Computed values

Crystal  Symmetry  Case  Method  Remark  Result
FeCu3Se4  Pmn2_1  -  r²SCAN  -  shear modulus 17.3 GPa; Young's modulus 48.1 GPa; Poisson ratio 0.39; density 5.66 g/cm³; hydrostatic bulk modulus 70.2 GPa; universal anisotropy index 0.37
Cu5Mn  Amm2  -  PBEsol  not the ground state  density of states within about 0.2 eV of the Fermi level 0.470 states/eV per atom; spin polarisation near the Fermi level -27.37 %; largest spin moment on one atom 3.296 μB
BaGeO3  P212121  Al on Ge's site  HSE06  -  transition level above valence band (+1/0) 1.15 eV; transition level below conduction band (+1/0) 4.33 eV; transition level above valence band (0/-1) 1.58 eV; transition level below conduction band (0/-1) 3.91 eV
PaLiAsN  P4/nmm  -  r2SCAN shifted to the HSE06 gap  -  theoretical onset above band gap 0.26 eV; onset of direct absorption at 10 per μm 1.50 eV; direct absorption at 589 nm 42 per μm; efficiency of an ideal solar cell 0.5 μm thick by direct absorption 10.9 %
PtFr2H2  I4/mmm  -  r2SCAN+rVV10  -  electron effective mass 0.35 m_e
SrCu6Sb2  P4/mmm  -  r²SCAN  -  volume 18.2 Å³/atom
Sc2Co5GaSi2  P4/mbm  -  r²SCAN  -  mean Bader charge (Sc) 1.58 e; mean Bader charge (Co) -0.66 e; mean Bader charge (Ga) 0.07 e; mean Bader charge (Si) 0.03 e
Mg2ScNbN4  P2/m  electrons  HSE06 + spin-orbit coupling  -  Seebeck coefficient at 300 K (doping 1e+18 per cm³) -385 μV/K; Seebeck coefficient at 300 K (doping 1e+19 per cm³) -198 μV/K; Seebeck coefficient at 300 K (doping 1e+20 per cm³) -66 μV/K
Ga2Pt  Pnma  -  r²SCAN  -  density 11.60 g/cm³; energy above competing phases 111 meV/atom; cohesive energy 4.31 eV/atom; states at Fermi level 0.32 per eV per atom
LiCuUS4  Imm2  -  r2SCAN shifted to the HSE06 gap  -  refractive index at long wavelengths 2.95; electronic permittivity 8.71; refractive index at 589 nm 3.07; birefringence at long wavelengths 0.444; birefringence at 589 nm 0.469; onset of direct absorption at 1 per μm 1.49 eV
LaPdZn4  Pmma  -  r²SCAN  -  mean Bader basin volume (La) 23.5 Å³; mean Bader basin volume (Pd) 20.1 Å³; mean Bader basin volume (Zn) 17.2 Å³
PrInO3  Pnma  In on Pr's site  r2SCAN with HSE06 band edges  further charges may be stable; 4f levels left out  transition level above valence band (+1/0) 0.43 eV; transition level below conduction band (+1/0) 3.78 eV; transition level above valence band (0/-2) 3.61 eV; transition level below conduction band (0/-2) 0.59 eV
Ga3Lu5  P6_3/mcm  -  r²SCAN  -  permittivity at 633 nm (ε1) -2.0; permittivity at 633 nm (ε2) 17
SnGeS2  Pmc2_1  1/1 SL  WC  -  hole mass (harmonic mean over directions) 0.672 m_e
O-terminated diamond(110)/LaB6 interface  -  -  r²SCAN  -  interface energy -2.64 J/m²
SnMnAg2Cl6  R-3  -  r2SCAN+U+rVV10  -  electron effective mass 0.78 m_e
Bi2Sr4O  I4mm  -  r2SCAN+rVV10  -  formation energy -1.74 eV/atom
AlCoSr2O6  Fm-3m  (311) surface  r²SCAN  -  surface energy 1.13 J/m2
C14H32Gd2O28  P-1  -  r2SCAN+rVV10  -  electron mass (along a) 35 m_e
Al2Mg2Se5  R-3m  -  r2SCAN+rVV10  -  energy of a vacancy of Se in a face 4.38 eV
Li6PS5I  Cc  -  r²SCAN  -  mean Bader basin volume (Li) 3.8 Å³; mean Bader basin volume (P) 10.1 Å³; mean Bader basin volume (S) 35.0 Å³; mean Bader basin volume (I) 53.6 Å³
ScAsO3  C2/c  -  r²SCAN  -  hole mass (at 6° from a) 4.7 m_e; hole mass (at 6° from the normal to the ab plane) 10 m_e; hole mass (along b) 12 m_e
V3Nb2Si  P6_3/mmc  -  r²SCAN  -  field gradient Vzz (Nb) -3.44 ×10²¹ V/m²; field gradient's asymmetry (Nb) 0.00; quadrupole coupling size (Nb) 26.6 MHz; highest NQR line (Nb) 4.44 MHz; field gradient Vzz (V) -0.90 ×10²¹ V/m²; field gradient's asymmetry (V) 0.30
PdAg2Cl5  Cmcm  -  r2SCAN+rVV10  -  field gradient Vzz (Ag) 6.73 ×10²¹ V/m²; field gradient's asymmetry (Ag) 0.17
Ni5PtFe2  Cmmm  -  WC  -  density of states within about 0.2 eV of the Fermi level 0.729 states/eV per atom; spin polarisation near the Fermi level -57.92 %; largest spin moment on one atom 2.893 μB
Zn12Ni5Ba2  R-3m  -  r²SCAN  -  resistivity times mean free path along worst axis 20.7 ×10⁻¹⁶ Ω m²
TlHF2  R-3m  -  PBEsol  -  electron effective mass 0.59 m_e
Ti3GeN  Cmcm  -  r²SCAN  -  permittivity at 633 nm (ε1) 0.05; permittivity at 633 nm (ε2) 18
Sc3Li4SbS8  R-3m  -  r2SCAN shifted to the HSE06 gap  -  theoretical onset above band gap 0.98 eV; onset of direct absorption at 10 per μm 2.89 eV; direct absorption at 589 nm 0.00 per μm; efficiency of an ideal solar cell 0.5 μm thick by direct absorption 6.3 %
InAu3Ag2  Pmmn  -  r²SCAN  -  unscreened plasma energy of free electrons 7.13 eV; least unscreened plasma energy over polarisations 6.03 eV; plasmonic quality −ε1/ε2 at 633 nm 2.7; sunlight absorbed by an opaque piece 18 %; daylight through a 10 nm film 43 %; width of hyperbolic range 0.00 eV
Al3TaNi2  Cmmm  lattice fixed to that of Ti2TaAl3  LDA  -  density of states within about 0.2 eV of the Fermi level 0.632 states/eV per atom
Ga9Fe2Sr  P6/mmm  -  r²SCAN  -  field gradient Vzz (Sr) -0.66 ×10²¹ V/m²; field gradient's asymmetry (Sr) 0.00; quadrupole coupling size (Sr) 4.88 MHz; highest NQR line (Sr) 0.814 MHz; field gradient Vzz (Fe) 6.40 ×10²¹ V/m²; field gradient's asymmetry (Fe) 0.00